Simulation summary

- orthorhombic Cu1 S3 Sc1 Sr1 (Cmcm), temperature: 300 K: r²SCAN cubic forces at classical thermal displacements percent of harmonic 20, four phonon percent of heat carrying phonons scattering 12, tunnelling percent of conductivity 7
- tetragonal Gd1 O8 V2 Y1 (I4̄m2), temperature: 300 K: r²SCAN cubic forces at classical thermal displacements percent of harmonic 14, four phonon percent of heat carrying phonons scattering 7, tunnelling percent of conductivity 5